Computed values

YIr2Si2 (space group P4/nmm), (101) surface, ending in half a plane of Y over IrSi; DFT-r2SCAN; outer atoms move out from slab middle (Y) -0.32 Å
tetragonal Fe₃Co₄Ga (101) (space group P4/mmm), top layer a half-occupied layer of Fe, then 2 Co; DFT-r2SCAN; outer atoms move out from slab middle (Fe) -0.19 Å
monoclinic CuNb₂O₆ (001) (space group P2₁/c), top layer O, then 2 O; DFT-r2SCAN; outer atoms move out from slab middle (O) 0.83 Å
μ-W₆Fe₇ (10-11), top layer a half-occupied layer of Fe, then 2 Fe; DFT-r2SCAN; outer atoms move out from slab middle (Fe) -0.06 Å
tetragonal TiNbN₂ (110) (space group P4/mmm), top layer TiNbN₂, then TiNbN₂; DFT-r2SCAN; outer atoms move out from slab middle (Ti) -0.16 Å; outer atoms move out from slab middle (Nb) -0.13 Å
monoclinic Sr₂Cu(AsO₄)₂ (001) (space group C2/m), top layer O, then O and Sr; DFT-r2SCAN; outer atoms move out from slab middle (O) -0.09 Å
monoclinic CaSn(AsO₄)₂ (11-2) (space group C2/m), top layer O, then O; DFT-r2SCAN; outer atoms move out from slab middle (O) -0.23 Å
orthorhombic YRhGe (001) (space group Pnma), top layer Y, then Ge; DFT-r2SCAN; outer atoms move out from slab middle (Y) -0.19 Å
orthorhombic Sn₂Se₃ (001) (space group Pnma), top layer Se, then Sn; r2SCAN+rVV10; outer atoms move out from slab middle (Se) 0.01 Å
WFeP8 (space group P-31c), (10-10) surface, ending in WP2 over 2 P; DFT-r2SCAN; outer atoms move out from slab middle (W) -0.21 Å; outer atoms move out from slab middle (P) -0.04 Å
Ni3Sn-type Ti₃In (10-10), top layer TiIn, then 2 Ti; DFT-r2SCAN; outer atoms move out from slab middle (Ti) -0.05 Å; outer atoms move out from slab middle (In) 0.06 Å
hexagonal Sm₃FeAlS₇ (10-10) (space group P6₃), top layer a half-occupied layer of Fe, then 2 S; DFT-r2SCAN; outer atoms move out from slab middle (Fe) -0.67 Å